Within r²SCAN, NbFe4B2 (Cmmm) is found to have a Nb 4d PDOS per atom integrated over occupied states of 4.1, a Nb 4d-band center vs. EF (occupied states) of -3.31 eV, a Fe 3d PDOS per atom integrated over occupied states of 6.7, a Fe 3d-band center vs. EF (occupied states) of -2.79 eV, a B 2p PDOS per atom integrated over occupied states of 2.7 and a B 2p-band center vs. EF (occupied states) of -4.38 eV.